Ga₃AsTeSe₂ (space group Cm) by r2SCAN+rVV10 => modulus of rigidity 28 GPa, elastic modulus 70 GPa
CuFeSe₂ (space group P-4m2) by r2SCAN meta-GGA => modulus of rigidity 21 GPa, elastic modulus 57 GPa
Sc₈RuAg₂ (space group C2/m) by r2SCAN meta-GGA => modulus of rigidity 36.3 GPa, elastic modulus 94.2 GPa, lateral contraction ratio ν 0.30, density 4.76 g/cc, B 78.3 GPa, A^U 0.18
TaTeCl3 (space group P2/c) by r2SCAN meta-GGA => modulus of rigidity 5 GPa, elastic modulus 13 GPa
NiFeO(PO₄) (space group Pnma) by r2SCAN+U+rVV10 => modulus of rigidity 65 GPa, elastic modulus 170 GPa
SrMgPt2Si2 (space group P-3m1) by r2SCAN meta-GGA => modulus of rigidity 44.8 GPa, elastic modulus 117 GPa, lateral contraction ratio ν 0.30, density 8.04 g/cc, B 95.9 GPa, A^U 0.51
Ti₂VIr₂CuAl₂ (space group P-4m2) by r2SCAN meta-GGA => modulus of rigidity 95.8 GPa, elastic modulus 247 GPa, lateral contraction ratio ν 0.29, density 9.51 g/cc, B 194 GPa, A^U 0.74
C₂₁H₂₁OP (space group R3) by r2SCAN+rVV10 => modulus of rigidity 3.8 GPa, elastic modulus 10.2 GPa, lateral contraction ratio ν 0.35, density 1.29 g/cc, B 11.5 GPa, A^U 2.7
LaCo2SiC (space group Cmcm) by r2SCAN meta-GGA => modulus of rigidity 83.6 GPa, elastic modulus 209 GPa, lateral contraction ratio ν 0.25, density 6.93 g/cc, B 138 GPa, A^U 0.34
CuZn₇ (space group Fm-3m) by r2SCAN meta-GGA => modulus of rigidity 12 GPa, elastic modulus 36 GPa
MnP-type PtSi by r2SCAN meta-GGA => modulus of rigidity 77 GPa, elastic modulus 202 GPa
Zr₂RuGa₃ (space group P6₃/mmc) by r2SCAN meta-GGA => modulus of rigidity 88.2 GPa, elastic modulus 221 GPa, lateral contraction ratio ν 0.26, density 8.17 g/cc, B 150 GPa, A^U 0.23
2-MnP4 (space group P-1) by r2SCAN meta-GGA => modulus of rigidity 128 GPa, elastic modulus 295 GPa, lateral contraction ratio ν 0.16, density 4.09 g/cc, B 142 GPa, A^U 0.34; vs experiment: density 4.065 g/cm³ (triclinic 2-layer (2L), 298 K, X-ray density)
Ta₂WTe₆ (space group C2/m) by r2SCAN+rVV10 => modulus of rigidity 24.5 GPa, elastic modulus 60.9 GPa, lateral contraction ratio ν 0.24, density 9.13 g/cc, B 32.6 GPa, A^U 3.3
Bi₂ZnFe₂O₈(OH)₂ (space group P2₁/c) by r2SCAN+U => modulus of rigidity 31 GPa, elastic modulus 81 GPa
Ni₆ZnGa₅ (space group P-3m1) by r2SCAN meta-GGA => modulus of rigidity 49 GPa, elastic modulus 135 GPa
FeScTeO₆ (space group P4₂nm) by r2SCAN+U => modulus of rigidity 96.4 GPa, elastic modulus 248 GPa, lateral contraction ratio ν 0.29, density 5.29 g/cc, B 192 GPa, A^U 1.1
CeUSbN₂ (space group I4mm) by r2SCAN meta-GGA => modulus of rigidity 47.6 GPa, elastic modulus 120 GPa, lateral contraction ratio ν 0.26, density 9.04 g/cc, B 79.9 GPa, A^U 1.3
CaY₄Zn₅ (space group P4/mmm) by r2SCAN meta-GGA => modulus of rigidity 36.0 GPa, elastic modulus 89.5 GPa, lateral contraction ratio ν 0.24, density 5.22 g/cc, B 58.0 GPa, A^U 0.44
PaCN (space group C2/m) by r2SCAN meta-GGA => modulus of rigidity 85 GPa, elastic modulus 220 GPa
ScHfZr4Ge4 (space group P4/m) by r2SCAN meta-GGA => modulus of rigidity 85.1 GPa, elastic modulus 208 GPa, lateral contraction ratio ν 0.22, density 7.52 g/cc, B 126 GPa, A^U 0.18
TlCuSc₂SeS₃ (space group P2/m) by r2SCAN+rVV10 => modulus of rigidity 36 GPa, elastic modulus 90 GPa
NaHoGe₂Te₄ (space group P2₁/m) by r2SCAN+rVV10 => modulus of rigidity 23 GPa, elastic modulus 56 GPa
LaY₂Cu₆ (space group P6/mmm) by r2SCAN meta-GGA => modulus of rigidity 18.5 GPa, elastic modulus 51.5 GPa, lateral contraction ratio ν 0.39, density 6.79 g/cc, B 76.6 GPa, A^U 0.42